compound, symmetry, method, effective mass of conduction electrons within the a–b plane [mₑ], conduction-band effective mass along c [mₑ]
RbTl2MnCl5, I4/mcm, r2SCAN+U+rVV10, 0.62, 3.4